crystal  space group  functional  result
trigonal Ru₅Rh  P3̄m1  PBE  unit cell volume (Z = 2) 165.7 Å³
rhombohedral LaYO₂  R3̄m  r²SCAN+D3(BJ)-ATM  unit cell volume (hexagonal axes, 12 atoms) 249.4 Å³
cubic KCaAs  F4̄3m  HSE06  unit cell volume 397.1 Å³; number of atoms in the cell 12
orthorhombic TaTi₃C₂Si₂  Pmm2  r2SCAN  unit cell volume (Z = 1) 110.7 Å³
hexagonal Ag₂Al  P6̄2m  HSE06  unit cell volume (Z = 3) 150.5 Å³
cubic Ti₃CBi  Pm3̄m  OFR2  unit cell volume 81.45 Å³; number of formula units Z 1
ZrPtSn2S8  C2/m  PBEsol  unit cell volume 531.5 Å³; number of atoms in the cell 24; volume per atom 22.14 Å³
LaPtSbO6  P312  PBEsol  unit cell volume (Z = 1) 124.3 Å³
triclinic C₉H₁₂N₂O₇S  P1̄  r²SCAN+rVV10  unit cell volume (Z = 2) 568.5 Å³
rhombohedral BaCu₂Bi₂O₈  R3̄  PBEsol  unit cell volume (hexagonal axes) 565.6 Å³; number of formula units Z 3
rhombohedral ZnP₂  R3m  r2SCAN  unit cell volume (hexagonal axes, Z = 3) 142.8 Å³
CaBiI2  R-3m  rev-vdW-DF2  unit cell volume (hexagonal axes, Z = 6) 957.6 Å³